First-principles data

* ZnBeO₂ (#122), interstitial Au: the study of a defect (r²SCAN, against HSE06's band edges) defect's formation energy in mid-gap, under the growth that favours it 6.22 eV, mid-gap cost of interstitial Au from its element 6.22 eV
* monoclinic diarsenic tritelluride, interstitial C: the study of a defect (r²SCAN+rVV10, against HSE06's band edges) defect's formation energy in mid-gap, under the growth that favours it 3.64 eV, interstitial's formation energy in mid-gap, from its element 3.64 eV